Task: estimate the DFT (r2SCAN) result for MgAs2 in Cmce.
Answer: volume of the unit cell (Z = 12) 778.5 Å³

Q: What does DFT (PBEsol) give for In2NaCl3 in Immm?
A: The volume of the unit cell is 331.4 Å³ and the number of atoms in the cell is 12.